Simulation summary

| Formula | Space group | Functional | Result |
|---|---|---|---|
| FeCo₃Rh₄ | Im3̄m, no. 229 | GGA-PBE | volume of the conventional unit cell 211.4 Å³; number of formula units Z 2 |
| PbGe₇ | Pmm2, no. 25 | GFN1-xTB (tight binding) | volume of the conventional unit cell (Z = 1) 209.0 Å³ |
| HfZrN | Cmmm | r²SCAN | volume of the conventional unit cell 189.0 Å³; number of atoms in the cell 12 |
| Ti₂O₃(SO₄) | C2/c, no. 15 | r2SCAN+rVV10 | volume of the conventional unit cell 434.4 Å³; number of formula units Z 4; volume per atom 10.86 Å³ |
| KNaCdS₂ | I4̄m2, no. 119 | GGA-PBEsol | volume of the conventional unit cell (10 atoms) 248.9 Å³; volume per atom 24.89 Å³ |
| cubic LaNiO₃ | - | MACE-MPA-0 (machine-learned potential) | volume of the conventional unit cell 58.42 Å³; number of formula units Z 1 |
| Cs₄Tl₂PbHg₈CdS₁₆ | F222, no. 22 | r²SCAN | volume of the conventional unit cell 4035 Å³; number of atoms in the cell 128; volume per atom 31.52 Å³ |
| Ba₂SrSnO | P4/mmm, no. 123 | AM05 | volume of the conventional unit cell 151.7 Å³; number of formula units Z 1; volume per atom 30.34 Å³ |